Calculated properties

Crystal; Symmetry; Method; Debye average elastic wave velocity (v_m) [km/s]; Maximum speed of sound in any direction [km/s]; min. single-crystal sound speed (all directions) [km/s]; Z_ac (polycrystalline) [MRayl]; Cahill's glass limit of the phonon thermal conductivity at room temperature [W/m-K]
LuO6SbSn; P312; r²SCAN; 3.71; 6.68; 2.94; 45.2; 1.11